Computed values

[DFT-r2SCAN] Pd4Ru2Sc3Zr3 in I4/mmm, -1.6% biaxial strain in the (110) plane: lattice constant a = 4.600 angstrom, c-axis lattice parameter = 19.78 angstrom, density = 8.227 g/cc, average nearest-neighbor distance ⟨dNN⟩ = 2.813 angstrom, minimum first-shell distance around Sc = 2.801 angstrom, longest Sc bond length in the first coordination shell = 3.345 angstrom
[DFT-r2SCAN] Sc6N5 in C2/m: lattice constant a = 5.536 angstrom, unit-cell edge length b = 9.571 angstrom, c-axis lattice parameter = 5.533 angstrom, density = 4.086 g/cc, average nearest-neighbor distance ⟨dNN⟩ = 2.182 angstrom, angle between the a and c axes of the conventional cell = 109.6 °